Simulation summary

With the RPA on the volume (on r2SCAN's orbitals), we obtain for Th₃AsN₃ (R3m) a RPA atomic volume of 19.49 Å^3/atom.